DFT results

Ge4SSeTe2 (R3m), -0.5% biaxial strain in the (0001) plane; PET-OMat-S (machine-learned potential); frequency of the lowest Γ-point optical mode (negative values denote imaginary frequencies) 40.81 cm-1
Sr5CaAg4Zn2 (C2/m), at 2 GPa; PBEsol; frequency of the lowest Γ-point optical mode (negative values denote imaginary frequencies) 32.20 cm-1
Li4Rb2KCsTe4 (I4mm), -0.75% biaxial strain in the (001) plane; PBEsol; frequency of the lowest Γ-point optical mode (negative values denote imaginary frequencies) 53.45 cm-1; mean electronic dielectric constant ε∞ 4.684; directionally averaged long-wavelength refractive index 2.164; ne − no -0.085
ZnCd3Se3Te (Pm), -1.6% biaxial strain in the (010) plane; HSE06; frequency of the lowest Γ-point optical mode (negative values denote imaginary frequencies) 36.01 cm-1
rock-salt ScN (Fm-3m), +1.5% uniaxial strain along [111]; LDA; frequency of the lowest Γ-point optical mode (negative values denote imaginary frequencies) 304.7 cm-1
skutterudite CoSb3; r2SCAN; frequency of the lowest Γ-point optical mode (negative values denote imaginary frequencies) 81.94 cm-1; average κL at room temperature 12.46 W/(m·K); orientation-averaged phonon thermal conductivity at room temperature for isotopically pure material 12.59 W/(m·K) [experiment: thermal conductivity = 10 W/(m K) (skutterudite, 298 K)]
Na2MoOF5 (I4mm); BEEF-vdW; frequency of the lowest Γ-point optical mode (negative values denote imaginary frequencies) -106.1 cm-1
Ir3Rb2CsS6 (Cm), +2% biaxial strain in the (001) plane, other dimensions held; HSE06; frequency of the lowest Γ-point optical mode (negative values denote imaginary frequencies) 63.48 cm-1
Sc3SeS (P2/m), on the lattice of In3SeS; SevenNet-0 (machine-learned potential); frequency of the lowest Γ-point optical mode (negative values denote imaginary frequencies) 52.80 cm-1
Cu2MgSiSe3Te (Cm); SevenNet-l3i5 (machine-learned potential); frequency of the lowest Γ-point optical mode (negative values denote imaginary frequencies) 50.64 cm-1
In2Au (I4/mcm); PET-OMat-S (machine-learned potential) (remark: doubtful: it relaxed to a cell whose proportions differ from the given one's by over 8%); frequency of the lowest Γ-point optical mode (negative values denote imaginary frequencies) 28.34 cm-1
GaAlIn2S4 (I-42m), on the lattice of In2AlGaSe4; PBEsol; frequency of the lowest Γ-point optical mode (negative values denote imaginary frequencies) 13.66 cm-1
vacancy-ordered double perovskite Cs2SnBr6 (Fm-3m); r2SCAN; frequency of the lowest Γ-point optical mode (negative values denote imaginary frequencies) 32.63 cm-1; average κL at room temperature 0.326 W/(m·K); orientation-averaged phonon thermal conductivity at room temperature for isotopically pure material 0.328 W/(m·K)
PtCsH2 (Cmcm), on the lattice of FrPtH2; r2SCAN; frequency of the lowest Γ-point optical mode (negative values denote imaginary frequencies) 15.41 cm-1
Rb2TeBr4I2 (C2/m), on the lattice of K2TeBr4I2; r2SCAN; frequency of the lowest Γ-point optical mode (negative values denote imaginary frequencies) 23.94 cm-1; mean electronic dielectric constant ε∞ 4.234; directionally averaged long-wavelength refractive index 2.058
Al6CoWNb (P2); PET-OMat-S (machine-learned potential); frequency of the lowest Γ-point optical mode (negative values denote imaginary frequencies) -82.98 cm-1
In2Ga2S5Se (C2), -3% uniaxial strain along [100]; PBEsol; frequency of the lowest Γ-point optical mode (negative values denote imaginary frequencies) 55.95 cm-1
Ba2N2H (C2/c), -2% biaxial strain in the (001) plane; SevenNet-0 (machine-learned potential); frequency of the lowest Γ-point optical mode (negative values denote imaginary frequencies) 63.80 cm-1
Cd2Be2SeTe3 (Amm2); r2SCAN; frequency of the lowest Γ-point optical mode (negative values denote imaginary frequencies) 37.59 cm-1; average κL at room temperature 6.308 W/(m·K); orientation-averaged phonon thermal conductivity at room temperature for isotopically pure material 6.508 W/(m·K)
IrSbTe (Pca21); r2SCAN; frequency of the lowest Γ-point optical mode (negative values denote imaginary frequencies) 94.97 cm-1; average κL at room temperature 16.70 W/(m·K); orientation-averaged phonon thermal conductivity at room temperature for isotopically pure material 17.34 W/(m·K)
Ni3Ge (P63/mmc), -1.2% uniaxial strain along [1-100]; r2SCAN; frequency of the lowest Γ-point optical mode (negative values denote imaginary frequencies) 51.78 cm-1
Zr2S2SeTe (P3m1); LDA; frequency of the lowest Γ-point optical mode (negative values denote imaginary frequencies) 30.17 cm-1
Mg2SiO4 (P-3m1); PBEsol; frequency of the lowest Γ-point optical mode (negative values denote imaginary frequencies) 145.3 cm-1; mean electronic dielectric constant ε∞ 2.896; directionally averaged long-wavelength refractive index 1.702; ne − no 0.027 [experiment: Mg2SiO4 (forsterite): refractive index = 1.67 (at 589 nm, single value for birefringent crystal); Mg2SiO4 (forsterite, Pnma): size of the birefringence = 0.035 (at 589 nm, gamma minus alpha)]
K3Ta2BiO9 (P-3m1), +2.25% biaxial strain in the (0001) plane, other dimensions held; PBEsol; frequency of the lowest Γ-point optical mode (negative values denote imaginary frequencies) 100.5 cm-1